First-principles data

- Li2VB4 (R-3m): DFT-r2SCAN cell volume V (hexagonal axes) 212.5 Å³, number of atoms in the cell 21
- MgCu2GeTe3Se (Cm): DFT-r2SCAN volume of the unit cell (16 atoms) 430.3 Å³